First-principles data

| crystal | symmetry | method | bulk modulus [GPa] |
|---|---|---|---|
| Ag1 Al2 La1 Si1 | No. 107 | r2SCAN | 88 |